First-principles data

PBEsol run on scandium indium gallium nitride ScInGaN3 [P3m1] finished: unit-cell volume (6 atoms) = 66.39 Å³, volume per atom = 11.06 Å³
PBEsol run on TaRu8 [I4/mmm] finished: unit-cell volume = 249.2 Å³, number of formula units Z = 2